Simulation summary

Compound; Space group; System; Functional; Surface electron affinity (EA) [eV]
AgCuHgSiS4; I-4, tetragonal; (001) facet, top layer Ag (out of AgCu), then 2 S, from the bulk band edges; hybrid DFT (HSE06); 4.00
potassium aluminum telluride (KAlTe2); I4/mcm, tetragonal; (101) facet, top layer Te, then KAl, from the bulk band edges; r2SCAN+rVV10; 2.98